Calculated properties

formula; space group; functional; remark; result
Au2 Ba1 Te2; I4_1/amd, No. 141; r2SCAN + SOC; -; "intrinsic Seebeck coefficient at 600 K with DOS scattering -685 μV/K; intrinsic Seebeck coefficient at 900 K with DOS scattering -526 μV/K"
alpha-MoSi2; -; r2SCAN + SOC; The undoped crystal's own electrons and holes change the coefficient by 10 μV/K or more up to 10²¹ per cm³ at 300 K, up to 10²¹ at 600 K and up to 10²¹ at 900 K, and the second set's often at heavier doping and lower temperature too. Those values hang on the overlap, and on giving electrons and holes the same relaxation time. HSE06 gives these bands no gap; "intrinsic Seebeck coefficient at 300 K with DOS scattering 3 μV/K; intrinsic Seebeck coefficient at 600 K with DOS scattering 5 μV/K; intrinsic Seebeck coefficient at 900 K with DOS scattering 4 μV/K"
Cu1 La1 S1 Sr1 Te2; Cmcm, No. 63; r2SCAN + SOC; The undoped crystal's own electrons and holes change the coefficient by 10 μV/K or more up to 10¹⁸ per cm³ at 900 K, and the second set's often at heavier doping and lower temperature too. Those values hang on the gap, and on giving electrons and holes the same relaxation time. r2SCAN usually makes a gap too narrow. HSE06 gives these bands a gap of 1.07 eV; "intrinsic Seebeck coefficient at 600 K with DOS scattering -379 μV/K; intrinsic Seebeck coefficient at 900 K with DOS scattering -349 μV/K"
Y2CH2; P-3m1; r2SCAN + SOC; The undoped crystal's own electrons and holes change the coefficient by 10 μV/K or more up to 10²⁰ per cm³ at 300 K, up to 10²⁰ at 600 K and up to 10²⁰ at 900 K, and the second set's often at heavier doping and lower temperature too. Those values, of which some even have their sign reversed, hang on the overlap, and on giving electrons and holes the same relaxation time. r2SCAN can close a real gap. HSE06 gives these bands no gap; "intrinsic Seebeck coefficient at 300 K with DOS scattering 38 μV/K; intrinsic Seebeck coefficient at 600 K with DOS scattering 70 μV/K; intrinsic Seebeck coefficient at 900 K with DOS scattering 65 μV/K"
As4 Cd2 Ge1; Pnma, No. 62; r2SCAN + SOC; The undoped crystal's own electrons and holes change the coefficient by 10 μV/K or more up to 10¹⁸ per cm³ at 600 K and up to 10¹⁹ at 900 K, and the second set's often at heavier doping and lower temperature too. Those values, of which some even have their sign reversed, hang on the gap, and on giving electrons and holes the same relaxation time. r2SCAN usually makes a gap too narrow. HSE06 gives these bands a gap of 0.66 eV; "intrinsic Seebeck coefficient at 300 K with DOS scattering -604 μV/K; intrinsic Seebeck coefficient at 600 K with DOS scattering -299 μV/K; intrinsic Seebeck coefficient at 900 K with DOS scattering -183 μV/K"
Ga1 In3 P4; P-43m, No. 215; r2SCAN + SOC; -; intrinsic Seebeck coefficient at 900 K with DOS scattering -628 μV/K
Ca4 Hf4 O11; Pm, No. 6; r2SCAN + SOC; The undoped crystal's own electrons and holes change the coefficient by 10 μV/K or more up to 10¹⁸ per cm³ at 900 K, and the second set's often at heavier doping and lower temperature too. Those values hang on the gap, and on giving electrons and holes the same relaxation time. r2SCAN usually makes a gap too narrow. HSE06 gives these bands a gap of 1.52 eV; "intrinsic Seebeck coefficient at 600 K with DOS scattering 386 μV/K; intrinsic Seebeck coefficient at 900 K with DOS scattering 280 μV/K"
Bi4 Se3 Te3; R3m, No. 160; HSE06 + SOC; -; "intrinsic Seebeck coefficient at 300 K with DOS scattering -193 μV/K; intrinsic Seebeck coefficient at 600 K with DOS scattering -172 μV/K; intrinsic Seebeck coefficient at 900 K with DOS scattering -143 μV/K"
pyrite-type PtP2; Pa-3, No. 205; HSE06 + SOC; -; intrinsic Seebeck coefficient at 900 K with DOS scattering 588 μV/K
As1 Hg1 P1; R3m, No. 160; r2SCAN + SOC; The undoped crystal's own electrons and holes change the coefficient by 10 μV/K or more up to 10¹⁸ per cm³ at 600 K and up to 10¹⁹ at 900 K, and the second set's often at heavier doping and lower temperature too. Those values, of which some even have their sign reversed, hang on the gap, and on giving electrons and holes the same relaxation time. r2SCAN usually makes a gap too narrow. HSE06 gives these bands a gap of 0.70 eV; "intrinsic Seebeck coefficient at 300 K with DOS scattering -640 μV/K; intrinsic Seebeck coefficient at 600 K with DOS scattering -244 μV/K; intrinsic Seebeck coefficient at 900 K with DOS scattering -123 μV/K"
β-As2Te3; R-3m; r2SCAN + SOC; The undoped crystal's own electrons and holes change the coefficient by 10 μV/K or more up to 10¹⁸ per cm³ at 300 K, up to 10¹⁹ at 600 K and up to 10²⁰ at 900 K, and the second set's often at heavier doping and lower temperature too. Those values, of which some even have their sign reversed, hang on the gap, and on giving electrons and holes the same relaxation time. r2SCAN usually makes a gap too narrow. HSE06 gives these bands a gap of 0.38 eV; "intrinsic Seebeck coefficient at 300 K with DOS scattering -278 μV/K; intrinsic Seebeck coefficient at 600 K with DOS scattering -128 μV/K; intrinsic Seebeck coefficient at 900 K with DOS scattering -84 μV/K"
As1 Ca1 Sb1 Sr1 Zn1; Cmc2_1, No. 36; HSE06 + SOC; -; "intrinsic Seebeck coefficient at 600 K with DOS scattering 161 μV/K; intrinsic Seebeck coefficient at 900 K with DOS scattering 33 μV/K"
Sb2 Zn1; P2_1/c, No. 14; r2SCAN + SOC; The undoped crystal's own electrons and holes change the coefficient by 10 μV/K or more up to 10¹⁸ per cm³ at 600 K and up to 10¹⁹ at 900 K, and the second set's often at heavier doping and lower temperature too. Those values hang on the gap, and on giving electrons and holes the same relaxation time. r2SCAN usually makes a gap too narrow. HSE06 gives these bands a gap of 0.80 eV; "intrinsic Seebeck coefficient at 300 K with DOS scattering -614 μV/K; intrinsic Seebeck coefficient at 600 K with DOS scattering -106 μV/K; intrinsic Seebeck coefficient at 900 K with DOS scattering 26 μV/K"
N4 Ta2 Zn1; Fd-3m, No. 227; r2SCAN + SOC; The undoped crystal's own electrons and holes change the coefficient by 10 μV/K or more up to 10¹⁸ per cm³ at 600 K and up to 10¹⁹ at 900 K, and the second set's often at heavier doping and lower temperature too. Those values, of which some even have their sign reversed, hang on the gap, and on giving electrons and holes the same relaxation time. r2SCAN usually makes a gap too narrow. HSE06 gives these bands a gap of 1.10 eV; "intrinsic Seebeck coefficient at 300 K with DOS scattering -737 μV/K; intrinsic Seebeck coefficient at 600 K with DOS scattering -451 μV/K; intrinsic Seebeck coefficient at 900 K with DOS scattering -329 μV/K"
LiBeP; P4/nmm; HSE06 + SOC; -; intrinsic Seebeck coefficient at 900 K with DOS scattering -811 μV/K
anti-K2NiF4-type Ca4Sb2O; -; HSE06 + SOC; -; intrinsic Seebeck coefficient at 900 K with DOS scattering -490 μV/K
RhAsP; P21/c; HSE06 + SOC; -; "intrinsic Seebeck coefficient at 600 K with DOS scattering 744 μV/K; intrinsic Seebeck coefficient at 900 K with DOS scattering 495 μV/K"
Ba2Cu2S3; C2/m; r2SCAN + SOC; The undoped crystal's own electrons and holes change the coefficient by 10 μV/K or more up to 10¹⁸ per cm³ at 600 K and up to 10¹⁹ at 900 K, and the second set's often at heavier doping and lower temperature too. Those values, of which some even have their sign reversed, hang on the gap, and on giving electrons and holes the same relaxation time. r2SCAN usually makes a gap too narrow. HSE06 gives these bands a gap of 1.49 eV; "intrinsic Seebeck coefficient at 600 K with DOS scattering -577 μV/K; intrinsic Seebeck coefficient at 900 K with DOS scattering -409 μV/K"
BiSb3Te6; R3m; HSE06 + SOC; -; "intrinsic Seebeck coefficient at 600 K with DOS scattering -84 μV/K; intrinsic Seebeck coefficient at 900 K with DOS scattering -78 μV/K"
In1 Nb2 Rh2 Sb1; I-42d, No. 122; HSE06 + SOC; -; "intrinsic Seebeck coefficient at 600 K with DOS scattering 95 μV/K; intrinsic Seebeck coefficient at 900 K with DOS scattering 53 μV/K"
Bi2 Sb2 Se3 Te3; R3m, No. 160; r2SCAN + SOC; The undoped crystal's own electrons and holes change the coefficient by 10 μV/K or more up to 10¹⁹ per cm³ at 300 K, up to 10²⁰ at 600 K and up to 10²⁰ at 900 K, and the second set's often at heavier doping and lower temperature too. Those values hang on the gap, and on giving electrons and holes the same relaxation time. r2SCAN usually makes a gap too narrow. HSE06 gives these bands a gap of 0.06 eV; "intrinsic Seebeck coefficient at 600 K with DOS scattering -119 μV/K; intrinsic Seebeck coefficient at 900 K with DOS scattering -118 μV/K"
Hg1 In2 Se4; I-4, No. 82; HSE06 + SOC; -; intrinsic Seebeck coefficient at 900 K with DOS scattering -754 μV/K
Ba2HfZrS6; Fm-3m; r2SCAN + SOC; The undoped crystal's own electrons and holes change the coefficient by 10 μV/K or more up to 10¹⁹ per cm³ at 900 K, and the second set's often at heavier doping and lower temperature too. Those values, of which some even have their sign reversed, hang on the gap, and on giving electrons and holes the same relaxation time. r2SCAN usually makes a gap too narrow. HSE06 gives these bands a gap of 1.25 eV; "intrinsic Seebeck coefficient at 600 K with DOS scattering -666 μV/K; intrinsic Seebeck coefficient at 900 K with DOS scattering -456 μV/K"
Ba3 Ga2 Sb4; C2/m, No. 12; r2SCAN + SOC; The undoped crystal's own electrons and holes change the coefficient by 10 μV/K or more up to 10²⁰ per cm³ at 300 K, up to 10²¹ at 600 K and up to 10²¹ at 900 K, and the second set's often at heavier doping and lower temperature too. Those values, of which some even have their sign reversed, hang on the overlap, and on giving electrons and holes the same relaxation time. r2SCAN can close a real gap. HSE06 gives these bands no gap; "intrinsic Seebeck coefficient at 300 K with DOS scattering -11 μV/K; intrinsic Seebeck coefficient at 600 K with DOS scattering -36 μV/K; intrinsic Seebeck coefficient at 900 K with DOS scattering -51 μV/K"